Computed values

Task: estimate the DFT-r2SCAN result for double perovskite Ba2MgWO6.
Answer: unit cell volume 533.2 Å³, number of atoms in the cell 40 and volume per atom 13.33 Å³

Q: What does PET-OMat-S (machine-learned potential) give for CoPt2Si3 (P21/m)?
A: The unit cell volume is 163.8 Å³ and the number of formula units Z is 2.

Task: estimate the DFT-PBEsol result for Ta2O5 (I4/mmm).
Answer: cell volume 264.4 Å³ and number of formula units Z 2

Task: estimate the PET-OMAD-S (machine-learned potential) result for Pd4AuSn (C2/m).
Answer: unit-cell volume 188.1 Å³ and number of atoms in the cell 12

Task: estimate the DFT-r2SCAN result for Ti2MoNbRu4 (Pmmm).
Answer: unit cell volume (8 atoms) 118.1 Å³

Q: What does r2SCANh give for zinc-blende Si0.5Ge0.5 (F-43m)?
A: The volume of the conventional unit cell (8 atoms) is 169.3 Å³.

Q: What does DFT-r2SCAN give for Na3Bi5O12 (Pm)?
A: The cell volume V (Z = 1) is 278.8 Å³ and the volume per atom is 13.94 Å³.

Q: What does r2SCAN+rVV10 give for C10H8Br2CuN2 (C2/c)?
A: The cell volume is 1042 Å³ and the number of atoms in the cell is 92.

Task: estimate the r2SCAN+rVV10 result for Sn3HgPb2S6 (P-31m).
Answer: unit cell volume (Z = 1) 293.6 Å³ and volume per atom 24.47 Å³

Task: estimate the MACE-MPA-0 (machine-learned potential) result for InGe2TaO6 (Fm-3m).
Answer: unit cell volume 545.9 Å³, number of atoms in the cell 40 and volume per atom 13.65 Å³

Q: What does DFT-HSE06 give for NiAs-type NbS?
A: The unit cell volume (Z = 2) is 60.71 Å³.

Q: What does DFT-r2SCAN give for WFeSi2 (P4/nmm)?
A: The unit-cell volume (8 atoms) is 104.3 Å³.